Simulation summary

A Re$_\text{Nb}$ center in trigonal Ba$_{3}$SrNb$_{2}$O$_{9}$ [P$\bar{3}$m1] (25% Re-doped) was studied in HSE06, where its theoretical widest gap near the Fermi level equals 1.880 eV, its theoretical gap between filled and empty levels equals 0.645 eV, its net spin moment of the cell equals 1.998 μB and its largest spin moment on one atom equals 1.563 μB.
A Zn$_\text{S}$ center in beta-gallium monosulfide (6.25% Zn-doped) was studied in r2SCAN+rVV10, where its theoretical widest gap near the Fermi level equals 0.338 eV and its theoretical gap between filled and empty levels equals 0.000 eV. Measurements on undoped GaS (P63/mmc) find a band gap of 2.5 eV.
monoclinic La$_{2}$GaN$_{3}$ [C2/c] was studied in r2SCAN, where its theoretical widest gap near the Fermi level equals 2.080 eV and its theoretical gap between filled and empty levels equals 2.080 eV.
Within HSE06, NaLiTa2S4 [P-3m1] is found to have a theoretical widest gap near the Fermi level of 1.071 eV and a theoretical gap between filled and empty levels of 1.071 eV.
orthorhombic Pb$_{3}$Ti$_{2}$SnO$_{9}$ [Pmm2] was studied in HSE06, where its theoretical widest gap near the Fermi level equals 3.241 eV and its theoretical gap between filled and empty levels equals 3.241 eV.
Within r2SCAN, a Ge$_\text{O}$ center (site 4 of 5) in alpha-strontium metasilicate [C2/c] (substitution level 1/18) is found to have a theoretical widest gap near the Fermi level of 1.441 eV and a theoretical gap between filled and empty levels of 1.441 eV.
A Si$_\text{As}$ center (site 3 of 3) in orthorhombic In$_{6}$AlPAs$_{6}$ [Imm2] (substitution level 1/12) was studied in r2SCANh (remark: doubtful), where its theoretical widest gap near the Fermi level equals 0.371 eV, its net spin moment of the cell equals 0.000 μB and its largest spin moment on one atom equals 0.000 μB.
A Ca$_\text{Mg}$ center (site 2 of 3) in monoclinic Mg$_{5}$Zn$_{3}$O$_{8}$ [P2/m] (substitution level 1/10) was studied in r2SCAN+D3(BJ), where its theoretical widest gap near the Fermi level equals 3.662 eV and its theoretical gap between filled and empty levels equals 3.662 eV.
Within HSE06, Zn substituting for Ga in GaBAs2 [P3m1] (1 in 9) (remark: doubtful: the k-points may have missed a band edge, or a crossing of bands) is found to have a theoretical widest gap near the Fermi level of 0.692 eV.
An In$_\text{i}^{0}$ center in rhombohedral CaIn$_{2}$PbCl$_{6}$ [R3] (30-atom simulation cell) was studied in LDA (remark: doubtful), where its theoretical widest gap near the Fermi level equals 0.969 eV.
A Ti$_\text{Sn}$ center in tetragonal Sn$_{6}$SiO$_{8}$ [I$\bar{4}$m2] (substitution level 1/12) was studied in PBE0 (remark: doubtful: the moment doesn't fit the electron count, so bands are partly filled on this k-mesh), where its theoretical widest gap near the Fermi level equals 1.638 eV, its theoretical gap between filled and empty levels equals 0.000 eV, its net spin moment of the cell equals 1 μB and its largest spin moment on one atom equals 0.766 μB.